rSCAN gives rock-salt SrSe in Fm-3m a unit-cell volume (Z = 4) of 246.4 Å³.
PBEsol gives Sb4Ta2O11 in P-1, no. 2 a unit-cell volume (Z = 2) of 485.3 Å³ and a volume per atom of 14.27 Å³.
r2SCAN gives KTaF6 in P63/mmc a unit-cell volume (Z = 2) of 375.5 Å³.
SOGGA predicts that SnGe2 in C2/m, no. 12 has a unit-cell volume of 314.0 Å³ and a number of formula units Z of 4.
PBEsol gives ThTe2 in Pnma, no. 62 a unit-cell volume of 363.7 Å³ and a number of formula units Z of 4.
HSE06 gives FeCo4Mn in P3m1 a unit-cell volume (Z = 1) of 76.70 Å³.
WC predicts that chalcopyrite MgSiAs2 has a unit-cell volume of 378.5 Å³, a number of formula units Z of 4 and a volume per atom of 23.66 Å³.
PBE gives SnIrSr2O6 in P4/mmm, no. 123 a unit-cell volume (Z = 1) of 134.7 Å³ and a volume per atom of 13.47 Å³.
r2SCAN gives chalcopyrite AlAgSe2 a unit-cell volume (16 atoms) of 393.1 Å³.
r2SCAN predicts that ordered Cs0.5Li0.5Te in I4/mcm, no. 140 has a unit-cell volume of 639.8 Å³ and a number of atoms in the cell of 16.
rVV10 gives KYTe2O6 in Pnma, no. 62 a unit-cell volume (Z = 4) of 700.0 Å³.
r2SCAN+rVV10 gives FeLiCs2O4 in I-4, no. 82 a unit-cell volume of 279.2 Å³ and a number of formula units Z of 2.
r2SCAN gives AlNi2Co2Ce in Cmmm, no. 65 a unit-cell volume of 168.2 Å³ and a number of formula units Z of 2.
r2SCAN predicts that BiBaBS4 in C2/m, no. 12 has a unit-cell volume of 715.9 Å³ and a number of formula units Z of 4.
HSE06 predicts that Sr2GeO4 in I4/mmm, no. 139 has a unit-cell volume of 181.6 Å³, a number of formula units Z of 2 and a volume per atom of 12.97 Å³.
revPBE+D3 predicts that defect chalcopyrite Ga2ZnS4 in I-4, no. 82 has a unit-cell volume (Z = 2) of 281.5 Å³.
r2SCAN+rVV10 gives UThTe in P4mm, no. 99 a unit-cell volume (Z = 2) of 160.2 Å³.
r2SCAN gives ZnB2O4 in I-4, no. 82 a unit-cell volume of 116.1 Å³ and a number of formula units Z of 2.
MACE-MPA-0 (machine-learned potential) gives NiRu3 in Cmc21, no. 36 a unit-cell volume (16 atoms) of 211.3 Å³.
r2SCAN+U gives LiMo2O4H in Cm, no. 8 a unit-cell volume of 168.0 Å³ and a number of formula units Z of 2.
PBEsol predicts that ordered HgS0.4Se0.4Te0.2 in R3m, no. 160 has a unit-cell volume (hexagonal axes) of 854.4 Å³ and a number of atoms in the cell of 30.
GFN1-xTB (tight binding) predicts that W2S3Se in P-3m1 has a unit-cell volume (12 atoms) of 209.9 Å³.
r2SCAN+rVV10 gives NbLaS4 in Fmm2, no. 42 a unit-cell volume of 1145 Å³ and a number of formula units Z of 8.
PBE predicts that FeMn2Mo3B in Fd-3m, no. 227 has a unit-cell volume of 1397 Å³ and a number of atoms in the cell of 112.
PBE predicts that zinc-blende AlP has a unit-cell volume of 167.0 Å³, a number of atoms in the cell of 8 and a volume per atom of 20.87 Å³.
AM05 predicts that HgKAs in P63mc, no. 186 has a unit-cell volume of 197.5 Å³, a number of atoms in the cell of 6 and a volume per atom of 32.91 Å³.
PBE predicts that Lu2Fe12P7 in P-6 has a unit-cell volume (21 atoms) of 248.4 Å³.
r2SCAN predicts that CaMg5O6 in C2/m has a unit-cell volume of 240.5 Å³ and a number of atoms in the cell of 24.
PBEsol predicts that As2Sb2S3Te3 in Cm has a unit-cell volume of 520.1 Å³ and a number of atoms in the cell of 20.
r2SCAN+rVV10 predicts that AlSi8As in R3m, no. 160 has a unit-cell volume (hexagonal axes) of 619.5 Å³ and a number of atoms in the cell of 30.
SG4 gives Pb3Ge3S2Se2Te2 in Cm a unit-cell volume of 621.8 Å³ and a number of formula units Z of 2.
PBEsol gives ZrCo2SrO6 in P4/mmm, no. 123 a unit-cell volume (10 atoms) of 99.66 Å³.